[r2SCAN] LaNiGa2 [Cmmm], (101) surface, no spin: WF = 3.5 eV
[LDA] Al3GaLa [I4mm, No. 107], (100) surface plane, 6.4 Å thick layer: WF = 4.1 eV
[mBEEF] AsAuTe [Pnma, No. 62], (001) surface plane, 8.6 Å thick layer: WF = 5.3 eV
[r2SCAN] D019 WIr3 [P63/mmc], (0001) surface, 8.8 Å film: WF = 5.4 eV
[r2SCAN] La2PdPt [Amm2, No. 38], (011) surface plane, La termination above Pd: WF = 2.2 eV
[r2SCAN+rVV10] rock-salt tin antimonide [Fm-3m, No. 225], (111) surface plane, Sn termination above Sb: WF = 4.5 eV
[r2SCAN] Ge3LaTa [P63/mmc, No. 194], (0001) surface plane, a half-occupied layer of Ta termination above LaGe3: WF = 3.5 eV
[r2SCAN] Al8Cr4Y [I4/mmm, No. 139], (101) surface plane, Al termination above Al and Cr2Al2: WF = 4.4 eV
[r2SCAN] Mo3NTi [P4/nmm, No. 129], (001) surface plane: WF = 3.8 eV
[r2SCAN] Ti8N5 [P-4m2], (001) surface, ending in Ti over 2 N: WF = 2.8 eV
[r2SCAN] CaGa2N2Sr [P4mm, No. 99], (001) surface plane, Sr termination above N: WF = 1.2 eV
[r2SCAN+rVV10] CaPPt [P63/mmc, No. 194], (11-24) surface plane: WF = 3.9 eV